| Crystal | Symmetry | System | Functional | Plasma energy of the free electrons [eV] |
|---|---|---|---|---|
| tetragonal Fe4Pt | I4/m, #87 | - | r2SCAN, from the optical spectrum | 5.87 |
| tetragonal Hf11Ga10 | I4/mmm, #139 | - | r2SCAN, from the optical spectrum | 1.37 |
| tetragonal Ac5GeTe4 | I4/m, #87 | - | r2SCAN+rVV10, from the optical spectrum | 4.01 |
| rock-salt ScAs | Fm-3m, #225 | - | r2SCAN, from the optical spectrum | 2.60 |
| 1T-TiTe2 | - | - | r2SCAN+D4, from the optical spectrum | 2.62 |
| orthorhombic Pa2Fe3Co | Cmcm, #63 | wavelength: 633, thickness: 10 | r2SCAN, from the optical spectrum | 1.88 |
| monoclinic Ca3Sc4O8 | C2/m, #12 | - | r2SCAN, from the optical spectrum | 2.75 |
| orthorhombic Ta3AlC | Cmcm, #63 | - | r2SCAN, from the optical spectrum | 3.68 |